Q: What does DFT-r2SCAN give for SnB2O3F2 in P31m?
A: The n_o is 1.816 and the n_c is 1.783.